Computed values

At the DFT-r2SCAN level, the (101) surface of Al2CO (I-42d) shows an E_surf of 2.22 J/m².

According to DFT-r2SCAN, tetragonal Sn2Au2Ba (#129) has a density ρ of 9.69 g/cm³, an E_hull (compound itself excluded from the hull) of -37 meV per atom, a cohesive energy (E_coh) of 3.69 eV atom⁻¹ and a total DOS at the Fermi energy of 0.43 per eV per atom.

At the DFT-r2SCAN level, tetragonal Sn2La5As (#140) shows a La-site μ_spin magnitude (incl. SOC) of 0.27 μ_B and a net spin magnetic moment including spin–orbit interaction of 3.06 μB per formula unit.

According to WC, orthorhombic Pd2B (#58) has a DOS near E_F (about ±0.4 eV) of 0.275 states/eV per atom.